Bi$_{12}$SiO$_{20}$ (310) (I23, cubic), terminated by Bi (out of Bi$_{2}$O$_{3}$) over half a layer of O, 3 O, half a layer of O, O, BiO$_{3}$ (out of Bi$_{2}$O$_{3}$) and Bi$_{2}$O
functional: r²SCAN
surface energy: 0.57 J/m²

Ga$_{9}$Ag$_{2}$Ca$_{3}$ (100) (Pmmn, orthorhombic)
functional: r²SCAN
surface energy: 0.91 J/m²

cotunnite-type SrH2 (Pnma), (011) surface
functional: r²SCAN
surface energy: 0.58 J/m²

InTa$_{4}$ (100) (C2/m, monoclinic), 13.5 Å thick layer
functional: HSE
remark: doubtful: it includes the strain energy of another functional's geometry
surface energy: 3.56 J/m²

ZnIn2Se4 (I-4), (110) surface, ending in half a plane of ZnIn over Se
functional: r2SCAN+rVV10
surface energy: 0.88 J/m²

Ba3GaO (Pnma), (100) surface, ending in Ba over BaGaO
functional: r2SCAN+rVV10
surface energy: 0.54 J/m²

MoWTe$_{2}$S$_{2}$ (001) (Pmc2$_{1}$, orthorhombic)
functional: r2SCAN+rVV10
remark: may be polar
surface energy: 0.28 J/m²

AlBa$_{3}$F$_{9}$ (210) (Pnma, orthorhombic)
functional: r²SCAN
surface energy: 0.44 J/m²

Fe$_{21}$Mn$_{2}$B$_{6}$ (111) (Fm$\bar{3}$m, cubic), terminated by 3 Fe over 3 Fe and 3 B
functional: r²SCAN
surface energy: 2.46 J/m²

La4SbO4I (P2/m), (11-1) surface
functional: r2SCAN+D4
surface energy: 0.51 J/m²

Ta$_{16}$SnNi$_{7}$O$_{48}$ (110) (P$\bar{1}$, triclinic)
functional: r2SCAN+U
surface energy: 1.27 J/m²

KI (311) (Fm$\bar{3}$m, cubic)
functional: r²SCAN
surface energy: 0.21 J/m²
experimental value: KI (Fm-3m): surface energy 0.139 J/m² ((001) face, extrapolated to 0 K, cleavage or contact angle)

Ra2InSb2F (P42/mcm), (100) surface
functional: r²SCAN
remark: may be polar
surface energy: 0.58 J/m²

Ir$_{2}$Si (101) (Pnma, orthorhombic), terminated by Ir over Si
functional: r²SCAN
surface energy: 2.51 J/m²

GeSb2Se4 (R3m), (11-20) surface
functional: r2SCAN+rVV10
surface energy: 0.47 J/m²

MnCo3 (R-3m), (0001) surface, 9.9 Å film
functional: MACE-MPA-0 (machine-learned potential)
surface energy: 2.07 J/m²

CdSiSb$_{2}$ (103) (I$\bar{4}$2d, tetragonal)
functional: r2SCAN+rVV10
surface energy: 0.66 J/m²

GeSi2As3 (Cm), (001) surface
functional: r2SCAN+D4
surface energy: 0.12 J/m²

CoCr$_{3}$ (111) (Pm$\bar{3}$n, cubic), terminated by half a layer of Cr over Co
functional: r²SCAN
surface energy: 2.59 J/m²

InGaAlP3 (Cc), (010) surface, 5.9 Å film
functional: HISS
remark: doubtful: it includes the strain energy of another functional's geometry
surface energy: 1.02 J/m²

Ga$_{2}$MoNb$_{2}$ (100) (P4/mbm, tetragonal), 6.7 Å thick layer
functional: HISS
remark: doubtful: it includes the strain energy of another functional's geometry
surface energy: 2.91 J/m²

NaSnN (P63mc), (10-10) surface
functional: r2SCAN+rVV10
surface energy: 1.00 J/m²

(213)-oriented tetragonal AgAsCu2Te4 surface (I-42m, #121)
functional: r2SCAN+rVV10
surface energy: 0.46 J/m²

B$_{2}$P$_{2}$H$_{7}$F$_{3}$ (01$\bar{1}$) (P1, triclinic)
functional: r2SCAN+rVV10
surface energy: 0.13 J/m²

ErPdSn (P-62m), (10-11) surface
functional: r²SCAN
surface energy: 1.27 J/m²

HgZn2Te2S (Cmc21), (310) surface
functional: r2SCAN+rVV10
surface energy: 0.40 J/m²

Fe4Co3Ni (Im-3m), (211) surface
functional: GGA-PBEsol
surface energy: 2.75 J/m²

Sc$_{2}$CaO$_{4}$ (100) (Pnma, orthorhombic)
functional: r2SCAN+rVV10
surface energy: 1.54 J/m²

Ga$_{5}$NiSc (100) (P4/mmm, tetragonal), spin-restricted
functional: r²SCAN
surface energy: 1.06 J/m²

EuC$_{2}$ (001) (I4/mmm, tetragonal), terminated by C over Eu
functional: r²SCAN
surface energy: 0.76 J/m²

Ni$_{4}$Ge$_{3}$Si (011) (P2$_{1}$/m, monoclinic), spin-restricted
functional: r2SCAN+rVV10
surface energy: 1.87 J/m²

Bi$_{2}$U (100) (P4/nmm, tetragonal), 8.8 Å thick layer
functional: PBEsol+SOC
remark: not the ground state; doubtful: the cells may differ in a second way, such as a distortion that only some of them made, so their differences needn't come from the stated change
surface energy: 0.90 J/m²